DFT results

NiO24P6Ti3V2 in No. 146 by r2SCAN+U => d ln M/d ln V -0.01, bulk modulus of elasticity 136 GPa
FeNi6Rh intermetallic in No. 187 by r2SCAN => d ln M/d ln V 0.77, bulk modulus of elasticity 213 GPa
ZrCo4Pd intermetallic in No. 216 by r2SCAN => d ln M/d ln V 0.76, bulk modulus of elasticity 187 GPa
La2MgIn2 intermetallic in No. 12 by r2SCAN => d ln M/d ln V 0.73, bulk modulus of elasticity 47.8 GPa
GeS4Se4V4 in No. 216 by r2SCAN => d ln M/d ln V 0.45, bulk modulus of elasticity 66.5 GPa
triple perovskite Ba3LiO9Os2 by r2SCAN => d ln M/d ln V 0.05, bulk modulus of elasticity 93.7 GPa
HfCrSi in Pnma by r2SCAN => d ln M/d ln V 1.78, bulk modulus of elasticity 132 GPa
FeCo4 in I4/mmm by r2SCAN => d ln M/d ln V 0.30, bulk modulus of elasticity 209 GPa
MgTi3V5O16 in P1 by r2SCAN+U => d ln M/d ln V 0.11, bulk modulus of elasticity 123 GPa
tantalum niobium tungsten selenide (TaNb2WSe8) in No. 44 by r2SCAN+rVV10 => d ln M/d ln V 2.32, bulk modulus of elasticity 35.4 GPa
Ni5In intermetallic in No. 65 by r2SCAN => d ln M/d ln V 1.60, bulk modulus of elasticity 181 GPa
V5Cr4Au intermetallic in No. 123 by r2SCAN => d ln M/d ln V 3.60, bulk modulus of elasticity 135 GPa
Ca2MnRh4As3 in P-4m2 by r2SCAN => d ln M/d ln V 0.46, bulk modulus of elasticity 128 GPa
LaY2Ni6 intermetallic in No. 191 by r2SCAN => d ln M/d ln V 1.00, bulk modulus of elasticity 101 GPa
Mn4N12OP6 in No. 217 by r2SCAN => d ln M/d ln V 0.14, bulk modulus of elasticity 158 GPa
Y3Ir2Pd in P4/mmm by r2SCAN => d ln M/d ln V 2.79, bulk modulus of elasticity 120 GPa